When Sn2AsS [No. 166] is calculated with DFT (r2SCAN), the energy above the convex hull is 106 meV/atom, the E_coh is 3.26 eV/atom, the N(E_F) is 0.49 per eV per atom, the bare Sommerfeld coefficient is 4.64 mJ/(mol K²), the crystal density is 5.99 g/cm³ and the energy of formation including the spin-orbit interaction is -0.168 eV/atom.
We ran DFT (r2SCAN) on ordered Hf0.75Zr2.25O [No. 155] and found that its energy above the convex hull is 4 meV/atom, its E_coh is 6.61 eV/atom, its N(E_F) is 0.35 per eV per atom, its bare Sommerfeld coefficient is 3.28 mJ/(mol K²), its crystal density is 8.30 g/cm³ and its energy of formation including the spin-orbit interaction is -1.504 eV/atom.
We ran DFT (r2SCAN) on Hf4Pd2In5 [P2/m] and found that its energy above the convex hull is 38 meV/atom, its E_coh is 4.56 eV/atom, its N(E_F) is 0.50 per eV per atom, its bare Sommerfeld coefficient is 12.9 mJ/(mol K²), its crystal density is 10.86 g/cm³ and its energy of formation including the spin-orbit interaction is -0.415 eV/atom.
When Ga4NiY [No. 63] is calculated with DFT (r2SCAN), the energy above the convex hull is 8 meV/atom, the E_coh is 3.92 eV/atom, the N(E_F) is 0.30 per eV per atom, the bare Sommerfeld coefficient is 4.20 mJ/(mol K²) and the crystal density is 7.02 g/cm³.